CsRbSr₂Bi₂ [P4mm] by PET-MAD-S 1.6 (machine-learned potential) → unit cell volume 295.0 Å³, number of atoms in the cell 6, volume per atom 49.17 Å³
CdSnI₄ [P3̄m1] by r2SCAN+rVV10 → unit cell volume 228.3 Å³, number of atoms in the cell 6
Li₃Cu₅O₄ [C2] by PBEsol → unit-cell volume (24 atoms) 296.3 Å³
Au₄Al₅Sn₃ [P4̄2m] by PBE → volume of the conventional unit cell 254.8 Å³, number of atoms in the cell 12, volume per atom 21.23 Å³
SnGe₄O₉ [C2] by r2SCAN+rVV10 → unit cell volume (Z = 2) 353.8 Å³
Sc₅PS₄ [Immm] by r²SCAN → unit cell volume 358.0 Å³, number of formula units Z 2, volume per atom 17.90 Å³
CuGeSiP₃ [Cm] by HSE06 → volume of the unit cell (Z = 2) 223.0 Å³, volume per atom 18.58 Å³
TiAlO3 [R3c] by SevenNet-l3i5 (machine-learned potential) → unit cell volume (hexagonal axes) 292.0 Å³, number of atoms in the cell 30